Simulation summary

Pb$_{3}$MgZnTe$_{5}$ (lead magnesium zinc telluride) (space group R3m) / r²SCAN / D$_{calc}$: 7.288 g/cm^3 / mean nearest-neighbor separation: 3.080 Å / unit-cell parameter a: 4.406 Å / cell parameter along the c axis: 54.87 Å / average of the 6 shortest interatomic distances from the Zn site: 2.958 Å